DFT results

r2SCAN+D3(BJ) run on TaMoS2Te2 (R3m) finished: volume of the unit cell (hexagonal axes, Z = 3) = 403.2 Å³